crystal & space group & system & method & remark & result \\
\hline
α-Al$_{2}$O$_{3}$ & R-3c & Cl$_{\mathrm{O}}$–Ga$_{\mathrm{Al}}$ pair & r2SCAN meta-GGA & - & E(d = 3.22 Å) − E(nearest pair) for q = +1 (lowest found) 0.10 eV; E(d = 3.43 Å) − E(nearest pair) for q = +1 (lowest found) 0.11 eV; E(d = 3.56 Å) − E(nearest pair) for q = +1 (lowest found) 0.14 eV; E(d = 3.86 Å) − E(nearest pair) for q = +1 (lowest found) 0.10 eV; E(d = 4.16 Å) − E(nearest pair) for q = +1 (lowest found) 0.15 eV; E(d = 4.33 Å) − E(nearest pair) for q = +1 (lowest found) 0.17 eV \\
Tb$_{2}$Fe$_{17}$C$_{3}$ & R-3m & - & r2SCAN meta-GGA & - & closest Fe–C contact distance 1.89 angstrom; d$_{NN}$(Fe–Fe) 2.41 angstrom; closest Tb–C contact distance 2.52 angstrom \\
ScInB & P-3m1 & (0001) face & r2SCAN meta-GGA & - & surface energy σ 0.51 J/m2 \\
YbNiH3 & Pm-3m & - & r2SCAN meta-GGA & - & ΔH$_{f}$ -0.55 eV/atom \\
cubic LaN(100)/cubic Mg$_{2}$Si(111) interface & - & - & r2SCAN+rVV10 & - & work of separation W$_{sep}$ 1.23 J/m2; shortest interatomic distance across the interface 2.08 angstrom; interface dipole -0.92 eV \\
VRuB$_{2}$ & Pmc2$_{1}$ & - & r2SCAN meta-GGA & the magnetic order is undecided & total magnetic moment per atom 0.00 μ_B/atom \\
TiMnRuIr & F-43m & - & r2SCAN meta-GGA & - & mean atomic volume 14.2 Å^3/atom \\
LaB2C2 & P4/mbm & (001) surface & r2SCAN meta-GGA & - & surface energy σ 1.50 J/m2 \\
amorphous Si64N26C10 at 2.445 g/cm³ & - & - & r2SCAN+rVV10 & a learned potential made the glass & calculated pressure -4.8 GPa \\
Ga2SnTe & I-42d & - & HSE06 hybrid DFT & - & calculated VBM–CBM gap 0.70 eV \\
Li2O2 & Pnma & holes & HSE06 + SOC & - & Seebeck coefficient S at room temperature and doping concentration 1e+18 cm⁻³ 651 μV/K; Seebeck coefficient S at room temperature and doping concentration 1e+19 cm⁻³ 454 μV/K; Seebeck coefficient S at room temperature and doping concentration 1e+20 cm⁻³ 264 μV/K; Seebeck coefficient S at room temperature and doping concentration 1e+21 cm⁻³ 107 μV/K \\
NbV2C & Cmcm & - & r2SCAN meta-GGA & - & room-temperature resistivity 16.0 uOhm cm \\